trigonal Cs₃Ag₂PdBr₉ in P3̄m1, #164 by r²SCAN+rVV10 => main component Vzz of the EFG tensor at Ag 0.60 ×10²¹ V/m², EFG asymmetry parameter η at the Ag site 0.00